Calculated properties

DFT (PBEsol) predicts that AlFe$_4$Co$_8$Si$_3$ (Pm$\bar{3}$m, no. 221) (+1.5% biaxial strain in the (001) plane) has a volume of 10.9 Å³ per atom.